| formula | symmetry | functional | result |
|---|---|---|---|
| Cu1 Ge1 In2 O6 | P1 | r²SCAN | energy above hull 78 meV/atom; cohesive energy 4.51 eV/atom; density 6.90 g/cm³ |
| platinum gallium arsenide (Pt5GaAs) | P4/mmm | r²SCAN | volume 15.8 Å³ per atom |